pyrite-type PtP2 (Pa-3), interstitial H, in the growth that favours it most; r2SCAN with HSE06 band edges; formation energy with Fermi level at valence band top (charge +1): 1.61 eV; formation energy with Fermi level at valence band top (charge 0): 2.87 eV; formation energy with Fermi level at valence band top (charge -1): 3.58 eV
wurtzite-stannite Ag2S4SiZn, Yb_Ag defect, under the most favorable growth conditions for the defect; r2SCAN with HSE06 band edges (remark: further charges may be stable); formation energy with Fermi level at valence band top (charge +1): 0.28 eV; formation energy with Fermi level at valence band top (charge -1): 5.35 eV
As4CdGeIn2 (I-42m), Cd_In defect, under the most favorable growth conditions for the defect; r2SCAN+rVV10 with HSE06 band edges; formation energy with Fermi level at valence band top (charge 0): 0.63 eV; formation energy with Fermi level at valence band top (charge -1): 0.65 eV
3R-silver gallium oxide, F_O defect, at the chemical potentials of the host's decomposition phases; r2SCAN with HSE06 band edges (remark: further charges may be stable); formation energy with Fermi level at valence band top (charge +1): -0.38 eV; formation energy with Fermi level at valence band top (charge 0): 1.60 eV
Bi2O13P4 (C2/c), H_i defect, under the most favorable growth conditions for the defect; r2SCAN with HSE06 band edges; formation energy with Fermi level at valence band top (charge +1): -2.05 eV; formation energy with Fermi level at valence band top (charge 0): 2.45 eV; formation energy with Fermi level at valence band top (charge -1): 5.96 eV
anatase (titania), C_i defect, under the most favorable growth conditions for the defect; r2SCAN with HSE06 band edges (remark: further charges may be stable); formation energy with Fermi level at valence band top (charge 0): 5.60 eV
Ag3As2K3 (R-3m), C_As defect, under the most favorable growth conditions for the defect; r2SCAN+rVV10 with HSE06 band edges; formation energy with Fermi level at valence band top (charge +2): 4.24 eV; formation energy with Fermi level at valence band top (charge +1): 3.71 eV; formation energy with Fermi level at valence band top (charge 0): 4.01 eV; formation energy with Fermi level at valence band top (charge -1): 5.06 eV
Ca4N4Si (P21/c), N_i defect, under the most favorable growth conditions for the defect; r2SCAN with HSE06 band edges (remark: further charges may be stable); formation energy with Fermi level at valence band top (charge +1): 0.59 eV; formation energy with Fermi level at valence band top (charge 0): 1.66 eV; formation energy with Fermi level at valence band top (charge -1): 3.15 eV; formation energy with Fermi level at valence band top (charge -2): 5.93 eV
epsilon-silver vanadium oxide (C2/m), Ag_i defect, at the chemical potentials of the host's decomposition phases; r2SCAN with HSE06 band edges; formation energy with Fermi level at valence band top (charge +1): -0.73 eV; formation energy with Fermi level at valence band top (charge 0): 1.14 eV
Ba4PtTi2O10 (Cmce), Ti on Pt's site, in the growth that favours it most; r2SCAN with HSE06 band edges; formation energy with Fermi level at valence band top (charge 0): 0.21 eV; formation energy with Fermi level at valence band top (charge -1): 4.05 eV; formation energy with Fermi level at valence band top (charge -2): 8.10 eV
Ca2Ge3O8 (C2/m), Ge_Ca defect, under the most favorable growth conditions for the defect; r2SCAN with HSE06 band edges (remark: further charges may be stable); formation energy with Fermi level at valence band top (charge +2): -3.55 eV; formation energy with Fermi level at valence band top (charge +1): -1.19 eV; formation energy with Fermi level at valence band top (charge 0): 1.35 eV
strontium lutetium oxide (SrLu2O4) (Pnma), Lu_i defect, under the most favorable growth conditions for the defect; r2SCAN with HSE06 band edges; formation energy with Fermi level at valence band top (charge +3): -5.37 eV; formation energy with Fermi level at valence band top (charge +1): 3.44 eV; formation energy with Fermi level at valence band top (charge 0): 7.98 eV
B2BaHfO6 (R-3c), V_O defect, under the most favorable growth conditions for the defect; r2SCAN with HSE06 band edges (remark: further charges may be stable); formation energy with Fermi level at valence band top (charge +2): -5.16 eV; formation energy with Fermi level at valence band top (charge +1): -1.14 eV; formation energy with Fermi level at valence band top (charge 0): 2.04 eV; formation energy with Fermi level at valence band top (charge -1): 7.41 eV; formation energy with Fermi level at valence band top (charge -2): 13.30 eV
BiCu3S3 (P212121), Bi vacancy, in the growth that favours it most; r2SCAN with HSE06 band edges; formation energy with Fermi level at valence band top (charge +1): 2.00 eV; formation energy with Fermi level at valence band top (charge 0): 2.63 eV; formation energy with Fermi level at valence band top (charge -2): 3.92 eV; formation energy with Fermi level at valence band top (charge -3): 4.40 eV
AsFSrZn (P4/nmm), La_Sr defect, under the most favorable growth conditions for the defect; r2SCAN with HSE06 band edges (remark: further charges may be stable); formation energy with Fermi level at valence band top (charge +1): -0.69 eV; formation energy with Fermi level at valence band top (charge 0): 0.80 eV
barium orthotitanate (Ba2TiO4) (P21/c), O_i defect, under the most favorable growth conditions for the defect; r2SCAN with HSE06 band edges (remark: further charges may be stable); formation energy with Fermi level at valence band top (charge +1): 0.70 eV; formation energy with Fermi level at valence band top (charge 0): 1.50 eV; formation energy with Fermi level at valence band top (charge -1): 4.07 eV; formation energy with Fermi level at valence band top (charge -2): 6.48 eV